r2SCAN+U gives CdPu$_4$O$_{12}$ [C2/m, no. 12] an average QTAIM charge of Cd of 1.31 e, an average QTAIM charge of Pu of 2.69 e and an average QTAIM charge of O of -1.00 e.